Simulation summary

At the DFT (r2SCAN) level, Cu2ZnZrS4 (I-42m) (remark: signs depend on the cell's orientation) shows a second-order NLO tensor element d14 of 38.5 pm/V.

According to DFT (r2SCAN), Na2CdSnS4 (I-4) (remark: signs depend on the cell's orientation) has a second-order NLO tensor element d14 of 9.19 pm/V and a second-order NLO tensor element d31 of 0.93 pm/V.

According to DFT (r2SCAN), Ag2B2Se3S (C2, no. 5) (remark: signs depend on the cell's orientation) has a second-order NLO tensor element d23 of 25.5 pm/V, a second-order NLO tensor element d14 of 13.5 pm/V, a second-order NLO tensor element d16 of -12.2 pm/V and a second-order NLO tensor element d22 of 8.95 pm/V.

According to DFT (r2SCAN), NaSr3Be3B3O9F4 (R3m, no. 160) (remark: signs depend on the cell's orientation) has a second-order NLO tensor element d22 of 1.18 pm/V, a second-order NLO tensor element d33 of 0.45 pm/V and a second-order NLO tensor element d31 of -0.02 pm/V.

According to DFT (r2SCAN), CdAg2SiSe2S2 (Fmm2, no. 42) (remark: signs depend on the cell's orientation) has a second-order NLO tensor element d32 of 16.8 pm/V, a second-order NLO tensor element d31 of -7.84 pm/V and a second-order NLO tensor element d33 of 2.34 pm/V.

At the DFT (r2SCAN) level, Ag2BaGeSeS3 (P1, no. 1) (remark: signs depend on the cell's orientation) shows a second-order NLO tensor element d11 of -13.2 pm/V, a second-order NLO tensor element d22 of -9.93 pm/V, a second-order NLO tensor element d23 of 9.33 pm/V, a second-order NLO tensor element d12 of 5.56 pm/V, a second-order NLO tensor element d13 of 4.21 pm/V and a second-order NLO tensor element d31 of -4.13 pm/V.

At the DFT (r2SCAN) level, Na2C2O4N8·3H2O (C2, no. 5) (remark: signs depend on the cell's orientation) shows a second-order NLO tensor element d16 of 2.57 pm/V, a second-order NLO tensor element d22 of -2.24 pm/V, a second-order NLO tensor element d14 of -1.34 pm/V and a second-order NLO tensor element d23 of 0.11 pm/V.

According to DFT (r2SCAN), AlIn7P8 (F-43m, no. 216) (remark: signs depend on the cell's orientation) has a second-order NLO tensor element d14 of -54.8 pm/V.

At the DFT (r2SCAN) level, RbAs (P212121, no. 19) (remark: signs depend on the cell's orientation) shows a second-order NLO tensor element d14 of -4.84 pm/V.